Calculated properties

K2AgCoF6 (Fm-3m); PET-OMat-S (machine-learned potential); cell volume V (Z = 4) 615.1 Å³; volume per atom 15.38 Å³
Ga₂FeZr₃Hf₃ (P6̄2m); r2SCAN meta-GGA; unit cell volume (Z = 1) 176.5 Å³